DFT results

r²SCAN run on Ba4CaCu2O6(CO3) in Amm2 (remark: signs depend on the cell's orientation) finished: ionic contribution to the Pockels coefficient r13 = -0.52 pm/V, ionic contribution to the Pockels coefficient r51 = -0.58 pm/V, ionic contribution to the Pockels coefficient r33 = -1.21 pm/V, ionic contribution to the Pockels coefficient r42 = 0.34 pm/V, ionic contribution to the Pockels coefficient r23 = 0.23 pm/V
r2SCAN and r2SCAN+rVV10 run on tetragonal AgGaSe4Sn in I-4, #82 (remark: signs depend on the cell's orientation) finished: ionic contribution to the Pockels coefficient r41 = -1.54 pm/V, ionic contribution to the Pockels coefficient r63 = -0.02 pm/V, ionic contribution to the Pockels coefficient r13 = 0.40 pm/V, ionic contribution to the Pockels coefficient r51 = -0.01 pm/V
r2SCAN and r2SCAN+rVV10 run on ZnInGaSe4 in I-4 (remark: signs depend on the cell's orientation) finished: ionic contribution to the Pockels coefficient r63 = -0.85 pm/V, ionic contribution to the Pockels coefficient r41 = -0.05 pm/V, ionic contribution to the Pockels coefficient r51 = 0.11 pm/V, ionic contribution to the Pockels coefficient r13 = -0.02 pm/V
r2SCAN and r2SCAN+rVV10 run on hexagonal AsKZn in P-6m2, #187 (remark: signs depend on the cell's orientation) finished: ionic contribution to the Pockels coefficient r22 = 1.15 pm/V
r²SCAN run on orthorhombic BeCdSe2 in Pmc21, #26 (remark: signs depend on the cell's orientation) finished: ionic contribution to the Pockels coefficient r33 = -0.20 pm/V, ionic contribution to the Pockels coefficient r23 = 0.49 pm/V, ionic contribution to the Pockels coefficient r42 = 0.07 pm/V, ionic contribution to the Pockels coefficient r51 = 0.45 pm/V, ionic contribution to the Pockels coefficient r13 = -0.11 pm/V
r²SCAN run on BGO (BGO) (remark: signs depend on the cell's orientation) finished: ionic contribution to the Pockels coefficient r41 = -0.52 pm/V
r²SCAN run on LuScO3 in P63cm (remark: signs depend on the cell's orientation) finished: ionic contribution to the Pockels coefficient r33 = -1.72 pm/V, ionic contribution to the Pockels coefficient r13 = 0.49 pm/V, ionic contribution to the Pockels coefficient r51 = 0.46 pm/V
r²SCAN run on 18H-silicon carbide (remark: signs depend on the cell's orientation) finished: ionic contribution to the Pockels coefficient r51 = -0.25 pm/V, ionic contribution to the Pockels coefficient r13 = -0.28 pm/V, ionic contribution to the Pockels coefficient r33 = 0.71 pm/V, ionic contribution to the Pockels coefficient r22 = 0.00 pm/V
r2SCAN and r2SCAN+rVV10 run on monoclinic CH3NH3AsO2·H2O in P21, #4 (remark: signs depend on the cell's orientation) finished: ionic contribution to the Pockels coefficient r22 = -0.62 pm/V, ionic contribution to the Pockels coefficient r63 = -0.31 pm/V, ionic contribution to the Pockels coefficient r43 = 0.42 pm/V, ionic contribution to the Pockels coefficient r32 = 0.40 pm/V, ionic contribution to the Pockels coefficient r52 = -0.11 pm/V, ionic contribution to the Pockels coefficient r12 = 0.18 pm/V
r²SCAN run on monoclinic GeMgNa2O4 in Pc, #7 (remark: signs depend on the cell's orientation) finished: ionic contribution to the Pockels coefficient r11 = -0.96 pm/V, ionic contribution to the Pockels coefficient r31 = 0.55 pm/V, ionic contribution to the Pockels coefficient r53 = 0.45 pm/V, ionic contribution to the Pockels coefficient r62 = 0.40 pm/V, ionic contribution to the Pockels coefficient r21 = 0.39 pm/V, ionic contribution to the Pockels coefficient r51 = 0.13 pm/V
r2SCAN and r2SCAN+rVV10 run on monoclinic SeS2 (selenium disulfide) in C2, #5 (remark: signs depend on the cell's orientation) finished: ionic contribution to the Pockels coefficient r22 = 2.54 pm/V, ionic contribution to the Pockels coefficient r12 = 0.04 pm/V, ionic contribution to the Pockels coefficient r61 = -0.46 pm/V, ionic contribution to the Pockels coefficient r43 = 0.79 pm/V, ionic contribution to the Pockels coefficient r63 = 0.78 pm/V, ionic contribution to the Pockels coefficient r32 = 0.44 pm/V
r2SCAN and r2SCAN+rVV10 run on BaSr3Sb2O in I4mm (remark: signs depend on the cell's orientation) finished: ionic contribution to the Pockels coefficient r33 = 2.15 pm/V, ionic contribution to the Pockels coefficient r13 = -2.02 pm/V, ionic contribution to the Pockels coefficient r51 = -1.40 pm/V
r2SCAN and r2SCAN+rVV10 run on half-Heusler RhSbTh (remark: signs depend on the cell's orientation) finished: ionic contribution to the Pockels coefficient r41 = -2.18 pm/V